Simulation summary

Electrons in the conduction band of ScAuSi [#187] was studied in HSE06 + SOC, where its Seebeck coefficient S at T = 300 K and doping concentration 1e+18 cm⁻³ equals -3 μV/K, its Seebeck coefficient S at T = 300 K and doping concentration 1e+19 cm⁻³ equals -3 μV/K, its Seebeck coefficient S at T = 300 K and doping concentration 1e+20 cm⁻³ equals -6 μV/K and its Seebeck coefficient S at T = 300 K and doping concentration 1e+21 cm⁻³ equals -30 μV/K.
Within r²SCAN + SOC, electrons in the conduction band of InSbSe4 [#10] (remark: The undoped crystal's own electrons and holes change the coefficient by 10 μV/K or more up to 10²⁰ per cm³ at 300 K, up to 10²⁰ at 600 K and up to 10²⁰ at 900 K, and the second set's often at heavier doping and lower temperature too. Those values, of which some even have their sign reversed, hang on the overlap, and on giving electrons and holes the same relaxation time. r2SCAN can close a real gap. HSE06 gives these bands a gap of 0.11 eV) is found to have a Seebeck coefficient S at T = 300 K and doping concentration 1e+18 cm⁻³ of 8 μV/K, a Seebeck coefficient S at T = 300 K and doping concentration 1e+19 cm⁻³ of 7 μV/K, a Seebeck coefficient S at T = 300 K and doping concentration 1e+20 cm⁻³ of -4 μV/K and a Seebeck coefficient S at T = 300 K and doping concentration 1e+21 cm⁻³ of -26 μV/K.
Within r²SCAN + SOC, holes in Ba6SrZr(BO3)6 [R-3] (remark: The holes are so heavy that they may hop rather than move in bands, which the calculation assumes) is found to have a Seebeck coefficient S at T = 300 K and doping concentration 1e+18 cm⁻³ of 758 μV/K, a Seebeck coefficient S at T = 300 K and doping concentration 1e+19 cm⁻³ of 560 μV/K, a Seebeck coefficient S at T = 300 K and doping concentration 1e+20 cm⁻³ of 360 μV/K and a Seebeck coefficient S at T = 300 K and doping concentration 1e+21 cm⁻³ of 155 μV/K.
P-type carriers in Na2Zn2Si2O7 [#40] was studied in r²SCAN + SOC, where its Seebeck coefficient S at T = 300 K and doping concentration 1e+18 cm⁻³ equals 746 μV/K, its Seebeck coefficient S at T = 300 K and doping concentration 1e+19 cm⁻³ equals 548 μV/K, its Seebeck coefficient S at T = 300 K and doping concentration 1e+20 cm⁻³ equals 350 μV/K and its Seebeck coefficient S at T = 300 K and doping concentration 1e+21 cm⁻³ equals 161 μV/K.
P-type carriers in Ta2NiRuSn2 [#122] was studied in HSE06 + SOC, where its Seebeck coefficient S at T = 300 K and doping concentration 1e+18 cm⁻³ equals 437 μV/K, its Seebeck coefficient S at T = 300 K and doping concentration 1e+19 cm⁻³ equals 246 μV/K, its Seebeck coefficient S at T = 300 K and doping concentration 1e+20 cm⁻³ equals 111 μV/K and its Seebeck coefficient S at T = 300 K and doping concentration 1e+21 cm⁻³ equals 90 μV/K.
Within HSE06 + SOC, electrons in the conduction band of zirconium silicon telluride [#129] is found to have a Seebeck coefficient S at T = 300 K and doping concentration 1e+18 cm⁻³ of -5 μV/K, a Seebeck coefficient S at T = 300 K and doping concentration 1e+19 cm⁻³ of -5 μV/K and a Seebeck coefficient S at T = 300 K and doping concentration 1e+20 cm⁻³ of -5 μV/K.
Holes in Cd3Te2Se [Cc] was studied in HSE06 + SOC, where its Seebeck coefficient S at T = 300 K and doping concentration 1e+18 cm⁻³ equals 466 μV/K, its Seebeck coefficient S at T = 300 K and doping concentration 1e+19 cm⁻³ equals 277 μV/K, its Seebeck coefficient S at T = 300 K and doping concentration 1e+20 cm⁻³ equals 118 μV/K and its Seebeck coefficient S at T = 300 K and doping concentration 1e+21 cm⁻³ equals 34 μV/K.
Within HSE06 + SOC, electrons in the conduction band of NaCa4(BO3)3 [#40] is found to have a Seebeck coefficient S at T = 300 K and doping concentration 1e+18 cm⁻³ of -418 μV/K, a Seebeck coefficient S at T = 300 K and doping concentration 1e+19 cm⁻³ of -226 μV/K and a Seebeck coefficient S at T = 300 K and doping concentration 1e+20 cm⁻³ of -76 μV/K.